First-principles data

AlIn₂Ga₃N₆ [Cm] was studied in DFT (LDA), where its conventional cell volume (24 atoms) equals 295.5 Å³.
Within DFT-PBEsol, W₂VSi₃ [Cm] is found to have a conventional cell volume (Z = 2) of 166.2 Å³ and a volume per atom of 13.85 Å³.
HfNiGe [Pnma] was studied in PET-OMat-S (machine-learned potential), where its conventional cell volume equals 184.3 Å³ and its number of formula units Z equals 4.
Within DFT-r2SCAN, CsNaCa₆Si₂As₂ [P2/m] is found to have a conventional cell volume of 801.8 Å³ and a number of formula units Z of 2.
SrCa3Ag4 [P4/mmm] was studied in DFT-r2SCAN, where its conventional cell volume (8 atoms) equals 209.9 Å³.
HfTiCu2Ge2 [I4mm] was studied in DFT-PBEsol, where its conventional cell volume (12 atoms) equals 179.1 Å³ and its volume per atom equals 14.93 Å³.
MoAu₃ [I4/mmm] was studied in PET-OMat-S (machine-learned potential), where its conventional cell volume (Z = 2) equals 138.4 Å³ and its volume per atom equals 17.30 Å³.
Within DFT-PBEsol, AgCuIn2Se4 [I-42m] is found to have a conventional cell volume (Z = 2) of 409.5 Å³.
GeSi3C6 [Cm] was studied in GFN1-xTB (tight binding) (remark: doubtful: it relaxed to a cell whose proportions differ from the given one's by over 8%), where its conventional cell volume equals 210.2 Å³ and its number of formula units Z equals 2.
AuAl [I4/mcm] was studied in DFT-r2SCAN, where its conventional cell volume equals 366.0 Å³, its number of atoms in the cell equals 16 and its volume per atom equals 22.88 Å³.
Within DFT (LDA), TaRuN [P4/nmm] is found to have a conventional cell volume of 69.07 Å³, a number of formula units Z of 2 and a volume per atom of 11.51 Å³.
ordered Mg₀.₇₅Hg₀.₂₅Se [I4̄2m] was studied in r2SCAN+rVV10, where its conventional cell volume equals 426.6 Å³, its number of atoms in the cell equals 16 and its volume per atom equals 26.66 Å³.
Within DFT-r2SCAN, Ni₂ZrSb [P6₃/mmc] is found to have a conventional cell volume (8 atoms) of 126.4 Å³.
Gd₃Zn₁₁ [Immm] was studied in DFT-r2SCAN, where its conventional cell volume equals 495.9 Å³ and its number of formula units Z equals 2.
Within DFT-PBE, Zr3Ti3V2C4N4 [P2/m] is found to have a conventional cell volume of 170.9 Å³ and a number of formula units Z of 1.
Ti₃Si₅Ge [C2] was studied in DFT-r2SCAN, where its conventional cell volume (Z = 2) equals 257.0 Å³.
Within DFT-r2SCAN, K₂Si₄O₉ [P3̄] is found to have a conventional cell volume of 241.3 Å³, a number of atoms in the cell of 15 and a volume per atom of 16.09 Å³.
Hf₅TiMo₂N₈ [P2/m] was studied in DFT-r2SCAN, where its conventional cell volume equals 175.5 Å³ and its number of formula units Z equals 1.
CaOF [C2/m] was studied in SevenNet-0 (machine-learned potential), where its conventional cell volume equals 161.3 Å³ and its number of atoms in the cell equals 12.
Within DFT-r2SCAN, Hf₂Zr₂Os₂PdPtSb₄ [C2] is found to have a conventional cell volume (24 atoms) of 509.3 Å³.
Within DFT-PBEsol, Zn₂SSe [P3m1] is found to have a conventional cell volume of 82.82 Å³ and a number of formula units Z of 1.
Within r2SCAN+rVV10, CrAs₂Se₆ [R3] is found to have a conventional cell volume (hexagonal axes, Z = 3) of 691.1 Å³.
RbMgBe₃F₉ [P6̄c2] was studied in DFT-r2SCAN, where its conventional cell volume equals 366.5 Å³ and its number of atoms in the cell equals 28.
Ag₂InAlSe₄ [I4̄] was studied in DFT-r2SCAN, where its conventional cell volume equals 420.5 Å³, its number of atoms in the cell equals 16 and its volume per atom equals 26.28 Å³.